Compound, Symmetry, experimental value, Theory, Remark, Result
GeS2, I-42d, GeS2 (phase not stated): band gap 3.4 eV, HSE06, -, computed lowest direct bandgap 3.85 eV; computed band gap with SOC 3.69 eV
BiSbI6, C2, -, HSE06, -, computed lowest direct bandgap 2.62 eV; computed band gap with SOC 1.79 eV; computed Eg^dir (with SOC) 1.79 eV
monoclinic Ca2MgC3O9, "Cc, No. 9", -, r2SCAN, -, computed lowest direct bandgap 5.93 eV
monoclinic BaV2O10As2, "Cc, No. 9", -, HSE06, -, computed lowest direct bandgap 3.84 eV
monoclinic MnGeS3, "P21/c, No. 14", -, r2SCAN+rVV10, -, computed lowest direct bandgap 1.93 eV
Ga4GeSb2Te, I-42m, -, HSE06+D3, -, computed lowest direct bandgap 1.07 eV; computed band gap with SOC 0.74 eV; D_calc 5.63 g cm⁻³; E_compound − E_competing phases 7 meV per atom
CsNd2CuSe4, Cmcm, -, HSE06, 4f levels left out, computed lowest direct bandgap 1.68 eV
MnGa2I8, C2/m, -, HSE06, -, computed lowest direct bandgap 2.80 eV; computed band gap with SOC 2.47 eV